## Pd2Y2O7 (space group Fd-3m), at 300 K
r²SCAN results
median free path of the heat carriers: 140 nm
median group velocity of heat-carrying phonons: 3.8 km/s
median lifetime of the phonons responsible for heat conduction: 41 ps

## CaO (burnt lime) (space group P6_3/mmc), at 300 K
r²SCAN results
median free path of the heat carriers: 15 nm
median group velocity of heat-carrying phonons: 4.2 km/s
median lifetime of the phonons responsible for heat conduction: 3.6 ps

## La3BeSbS7 (space group P63), at 300 K
r²SCAN results
median free path of the heat carriers: 28 nm
median group velocity of heat-carrying phonons: 2.1 km/s
median lifetime of the phonons responsible for heat conduction: 11 ps

## VMgLiO4 (space group Cmcm), at 300 K
r²SCAN results
median free path of the heat carriers: 22 nm
median group velocity of heat-carrying phonons: 3.9 km/s
median lifetime of the phonons responsible for heat conduction: 5.1 ps

## MgBi2O4 (space group C2/m), at 300 K
r²SCAN results
median free path of the heat carriers: 14 nm
median group velocity of heat-carrying phonons: 2.4 km/s
median lifetime of the phonons responsible for heat conduction: 6.9 ps

## Sr2InOsO6 (space group P21/c), at 600 K
r²SCAN results
median free path of the heat carriers: 11 nm
median group velocity of heat-carrying phonons: 2.9 km/s
median lifetime of the phonons responsible for heat conduction: 3.5 ps

## MgZnGeO4 (space group P4122), at 300 K
r²SCAN results
median free path of the heat carriers: 120 nm
median group velocity of heat-carrying phonons: 4.0 km/s
median lifetime of the phonons responsible for heat conduction: 26 ps

## NbS2Br2 (space group C2/m), at 600 K
r2SCAN+rVV10 results
median free path of the heat carriers: 22 nm
median group velocity of heat-carrying phonons: 2.4 km/s
median lifetime of the phonons responsible for heat conduction: 8.0 ps

## MoLaO4 (space group Cmcm), at 600 K
r2SCAN+U results
median free path of the heat carriers: 7.9 nm
median group velocity of heat-carrying phonons: 2.9 km/s
median lifetime of the phonons responsible for heat conduction: 2.9 ps

## SrBaSi4 (space group Pnma), at 300 K
r²SCAN results
median free path of the heat carriers: 21 nm
median group velocity of heat-carrying phonons: 2.4 km/s
median lifetime of the phonons responsible for heat conduction: 8.5 ps

## fluorite thorium(IV) oxide, at 600 K
r²SCAN results
median free path of the heat carriers: 8.5 nm
median group velocity of heat-carrying phonons: 3.2 km/s
median lifetime of the phonons responsible for heat conduction: 3.3 ps

## Tb2SrO4 (space group Pnma), at 300 K
r²SCAN results
median free path of the heat carriers: 24 nm
median group velocity of heat-carrying phonons: 2.6 km/s
median lifetime of the phonons responsible for heat conduction: 8.1 ps